Computed values

r2SCAN linear response predicts that TbFeO3 in Pnma has a magnon bandwidth from linear-response theory of 96 meV, a θ_CW (linear response) of -780 K and a spin-wave velocity (linear response) of 33.4 km/s. As measured, it has a Curie-Weiss temperature of -138.6 K (Curie-Weiss fit, magnetic susceptibility).
r2SCAN linear response predicts that ZnVBrCl3 in Pmc21 has a magnon bandwidth from linear-response theory of 107 meV, a θ_CW (linear response) of -403 K and a spin-wave velocity (linear response) of 41.2 km/s.